DFT results

DFT-r2SCAN run on MgTi₂MnIr₂Al₂ [P4̄m2, tetragonal] finished: formation enthalpy = -0.73 eV per atom
DFT-r2SCAN run on Ba₂PoF₈ [Imm2, orthorhombic] finished: Po–F nearest-neighbor distance = 2.12 Å, Ba–F nearest-neighbor distance = 2.63 Å
r²SCAN with HSE06 band edges run on Sr₂NbN₃ [C2/c, monoclinic], V_{N} defect, 8f lattice site located at 0.17, 0.34, 0.37 (remark: further charges may be stable) finished: photoluminescence linewidth at 300 K for recombination of a conduction-band electron with the defect in charge state +2 = 0.41 eV
DFT-r2SCAN run on Sc11Ge10 [I4/mmm] finished: Sc RMS displacement per axis at 298 K = 0.084 Å, Ge RMS displacement per axis at 298 K = 0.085 Å
DFT-r2SCAN run on TmNi₂B₂C [I4/mmm, tetragonal] finished: unscreened Drude ħω_p = 4.77 eV, lowest of the three principal unscreened plasma energies = 4.60 eV, lowest-energy plasmon = 19.82 eV, solar absorptance of an opaque sample = 45 %, fraction of daylight transmitted by a 10-nm-thick film = 26 %, width of the energy range where the principal components of Re ε differ in sign = 0.00 eV
r²SCAN + SOC run on TiS [P6̄m2, hexagonal], hole transport (remark: The undoped crystal's own electrons and holes change the coefficient by 10 μV/K or more up to 10²⁰ per cm³ at 300 K, up to 10²¹ at 600 K and up to 10²¹ at 900 K, and the second set's often at heavier doping and lower temperature too. Those values hang on the overlap, and on giving electrons and holes the same relaxation time. r2SCAN can close a real gap. HSE06 gives these bands no gap) finished: Seebeck coefficient (1e+18 cm⁻³ doping, 900 K) = 32 uV/K, Seebeck coefficient (1e+19 cm⁻³ doping, 900 K) = 33 uV/K, Seebeck coefficient (1e+20 cm⁻³ doping, 900 K) = 37 uV/K, Seebeck coefficient (1e+21 cm⁻³ doping, 900 K) = 67 uV/K
DFT-r2SCAN run on CdZnAs₂P₂ [C222₁, orthorhombic] finished: D_calc = 4.93 g/cm³, energy relative to competing phases = 64 meV/atom, cohesive energy of the solid = 2.69 eV per atom
DFT-HSE06 run on beta-Si₃N₄, C_{Si}-V_{Si} (remark: some electrons of C_Si–v_Si(-6) may be the host's own; C_Si–v_Si(-6) may not be converged; C_Si–v_Si can rearrange into a lower defect) finished: metastable charge-state transition level (6-/5-) referenced to the VBM = 4.78 eV, metastable charge-state transition level (6-/5-) under the CBM = 0.99 eV
DFT-r2SCAN run on LiGeBO₃ [Cc, monoclinic] finished: magnetization M = 0.00 μB per atom
PET-OMat-S (machine-learned potential) run on Al₃AsSb₂ [P3m1, trigonal] finished: wavenumber of the lowest-lying optical phonon at the Brillouin zone centre (negative if imaginary) = 45.91 cm-1
r²SCAN+rVV10 run on C₈H₁₃NO₅S [Cmc2₁, orthorhombic] finished: C11 = 34.3 GPa, C12 = 2.9 GPa, C13 = 6.0 GPa, C22 = 22.7 GPa, C23 = 8.6 GPa, C33 = 33.6 GPa
r²SCAN+rVV10 run on Sr₃NAt₃ [C2/m, monoclinic] finished: Sr–N nearest-neighbor distance = 2.29 Å, Sr–At nearest-neighbor distance = 3.43 Å
DFT-r2SCAN run on Ti₄Ni₃Cu [P2, monoclinic] finished: per-atom electron population of the occupied Ti(3d) states = 3.0, band center ε_3d − EF of occupied Ti states = -2.07 eV, per-atom electron population of the occupied Ni(3d) states = 8.8, band center ε_3d − EF of occupied Ni states = -2.45 eV, per-atom electron population of the occupied Cu(3d) states = 9.6, band center ε_3d − EF of occupied Cu states = -3.77 eV
r²SCAN+D3(BJ) run on TlGaSSe [P3m1, trigonal], +2.25% axial strain in the [11̄00] direction finished: calculated electronic band gap = 0.28 eV
r²SCAN with HSE06 band edges run on YSi on GaSb(110) (remark: this method failed a lab check: a barrier's change between two contacts on one III–V crystal; this method failed a lab check: a barrier's change between two nitrides or other such compounds on Si or Ge) finished: electron Schottky barrier = 0.26 eV, hole Schottky barrier = 0.28 eV
DFT-r2SCAN run on WC-type TaN finished: magnetization M = 0.00 μB per atom